Calculated properties

Hf3In2Zr3 in Pmmm / r2SCAN / cell volume V: 175.1 Å³ / number of formula units Z: 1
Fe11MnNi2Pd2Pt4 in I4mm / PET-OMat-S (machine-learned potential) / cell volume V: 521.7 Å³ / number of atoms in the cell: 40 / volume per atom: 13.04 Å³